When AgSbSO2F6 [P21/c] is calculated with r2SCAN, the unit cell volume (Z = 4) is 672.8 Å³ and the volume per atom is 15.29 Å³.
We ran r2SCAN+SOC on the Hf-Au-In compound HfAu2In [P4/mmm] and found that its unit cell volume (4 atoms) is 77.82 Å³.
We ran PBE on CsTl3Pb4Br12 (cesium thallium lead bromide) [Pm] and found that its unit cell volume is 763.3 Å³ and its number of atoms in the cell is 20.
When AlB3N2P2 [Pmm2] is calculated with rev-vdW-DF2, the unit cell volume is 104.4 Å³, the number of atoms in the cell is 8 and the volume per atom is 13.05 Å³.
When YMg3Si2 (yttrium magnesium silicide) [P6/mmm] is calculated with PET-MAD-S 1.6 (machine-learned potential), the unit cell volume (6 atoms) is 124.3 Å³ and the volume per atom is 20.71 Å³.
When AgIn2 [R3m] is calculated with PBE, the unit cell volume (hexagonal axes) is 211.7 Å³ and the number of formula units Z is 3.
When VBiO5 (vanadium bismuth oxide) [C2/c] is calculated with PET-OMat-S+D3(BJ) (machine-learned potential), the unit cell volume (28 atoms) is 444.8 Å³.
When Ca2ZnGe [Fmmm] is calculated with PBE+D3, the unit cell volume (32 atoms) is 735.1 Å³.
When BaZr2S4 (barium zirconium sulfide) [I4/mmm] is calculated with r2SCAN+rVV10, the unit cell volume (28 atoms) is 667.5 Å³ and the volume per atom is 23.84 Å³.
When Ni3B (nickel boride) [Pnma] is calculated with AM05, the unit cell volume is 145.1 Å³, the number of atoms in the cell is 16 and the volume per atom is 9.070 Å³.
We ran r2SCAN on the Mo-Au-Ag compound MoAu2Ag [P4/mmm] and found that its unit cell volume (Z = 1) is 66.87 Å³.
When the Mn-Co-Pt-Ni compound MnCoPt6Ni6 [Cm] is calculated with r2SCAN, the unit cell volume (28 atoms) is 370.8 Å³.
When YSc3In2P5N [C2/m] is calculated with MACE-MPA-0 (machine-learned potential), the unit cell volume is 458.5 Å³, the number of formula units Z is 2 and the volume per atom is 19.10 Å³.
We ran r2SCAN+rVV10 on K2PdBr5 (potassium palladium bromide) [P4/mmm] and found that its unit cell volume is 505.6 Å³ and its number of atoms in the cell is 16.
We ran PBE on Nb2VCN2 [P-3m1] and found that its unit cell volume is 61.99 Å³ and its number of formula units Z is 1.
We ran LDA on PbTiCl6 (lead titanium chloride) [R3] and found that its unit cell volume (hexagonal axes, 24 atoms) is 595.1 Å³.
When AgH2N [P42/ncm] is calculated with PBE+D3(BJ), the unit cell volume is 144.0 Å³ and the number of atoms in the cell is 16.
When CaLaNi4As4 [P4/mmm] is calculated with vdW-DF-cx, the unit cell volume (Z = 1) is 168.4 Å³.
When B2 MnPd is calculated with SCAN (remark: not the ground state), the unit cell volume is 29.91 Å³, the number of formula units Z is 1 and the volume per atom is 14.96 Å³.
When AgTaO3 (silver tantalum oxide) [R-3c] is calculated with PBE, the unit cell volume (hexagonal axes) is 374.6 Å³ and the number of formula units Z is 6.
When SrAl2As2 (strontium aluminum arsenide) [P63/mmc] is calculated with r2SCAN, the unit cell volume is 247.8 Å³ and the number of formula units Z is 2.
When Cu2CoScO5 (copper cobalt scandium oxide) [Pc] is calculated with r2SCAN+U, the unit cell volume (Z = 8) is 775.4 Å³ and the volume per atom is 10.77 Å³.
We ran r2SCAN+U+rVV10 on TiTaF7 (titanium tantalum fluoride) [P21] and found that its unit cell volume is 220.1 Å³ and its number of formula units Z is 2.
We ran r2SCAN+rVV10 on AuCl [P42/ncm] and found that its unit cell volume (8 atoms) is 194.5 Å³.
When LaRuGe (lanthanum ruthenium germanide) [I4/mmm] is calculated with r2SCAN, the unit cell volume (Z = 4) is 269.2 Å³.
We ran LDA on GeSb2S4 [I-4m2] and found that its unit cell volume is 309.2 Å³, its number of atoms in the cell is 14 and its volume per atom is 22.09 Å³.
We ran PBE on the Ca-Cu compound CaCu5 [F-43m] and found that its unit cell volume (Z = 4) is 354.0 Å³.
We ran PBEsol on the Ta-Co-Ni compound Ta2CoNi3 [R-3m] and found that its unit cell volume (hexagonal axes) is 223.2 Å³ and its number of atoms in the cell is 18.
We ran SevenNet-0 (machine-learned potential) on the Co-Ir compound CoIr2 [C2/c] and found that its unit cell volume (Z = 4) is 160.3 Å³.
We ran r2SCAN+U on Be2Fe(PO4)2 [C2] and found that its unit cell volume (26 atoms) is 273.0 Å³.
We ran r2SCAN on the Fe-Ni-Pt compound FeNi3Pt2 [Cmmm] and found that its unit cell volume (Z = 2) is 150.5 Å³ and its volume per atom is 12.54 Å³.
When MgAl2GeN4 [I-42m] is calculated with r2SCANh, the unit cell volume is 175.4 Å³ and the number of atoms in the cell is 16.